First-principles data

* wurtzite-stannite Ag₂HgSnS₄: r²SCAN+rVV10 total-energy difference E(nonpolar reference) − E(polar) 119 meV atom⁻¹